Computed values

| crystal | symmetry | theory | resistivity–mean free path product along the worst axis [×10⁻¹⁶ Ω m²] |
|---|---|---|---|
| monoclinic Bi5Sn2Ba4 | #10 | r2SCAN+rVV10 | 45.8 |